Simulation summary

Crystal, Symmetry, Method, Result
MoBr3, Pmmn, HSE06+D3, cell volume 444.0 Å³; number of formula units Z 4
Sr2BN2F, No. 129, r2SCAN, cell volume (12 atoms) 191.2 Å³
MgCdZn4O6, P3, MACE-MPA-0 (machine-learned potential), cell volume (Z = 1) 156.2 Å³; volume per atom 13.02 Å³
RbScH4, I-4m2, PET-OMAD-S (machine-learned potential), cell volume (12 atoms) 188.4 Å³
NiIn3, No. 194, PBEsol, cell volume 184.0 Å³; number of atoms in the cell 8
Ir7Cd, No. 225, SevenNet-0 (machine-learned potential), cell volume 481.6 Å³; number of formula units Z 4
ZrSnGeSiO8, No. 6, rigid-ion Morse (force field), cell volume 127.2 Å³; number of formula units Z 1
Ge9Sn, R3m, GFN1-xTB (tight binding), cell volume (hexagonal axes) 752.3 Å³; number of formula units Z 3
TaPo2Te3, No. 63, rev-vdW-DF2, cell volume (24 atoms) 760.6 Å³
Mo3InSe3, P63/m, PBE, cell volume (Z = 2) 322.3 Å³; volume per atom 23.02 Å³
Cs3K3CoO4, No. 186, PBE+U, cell volume 517.7 Å³; number of atoms in the cell 22
BaLaBi, I4/mmm, PBEsol, cell volume 457.5 Å³; number of formula units Z 4
fcc Ir, Fm-3m, LDA, cell volume 55.43 Å³; number of atoms in the cell 4; volume per atom 13.86 Å³
Ca2Ti2MnO8, No. 12, PBEsol, cell volume (Z = 2) 306.9 Å³
Sr2CaHf3O9, No. 6, PBEsol, cell volume 790.9 Å³; number of atoms in the cell 60
ZrGe2Si3N8, No. 6, PBEsol, cell volume (14 atoms) 168.3 Å³; volume per atom 12.02 Å³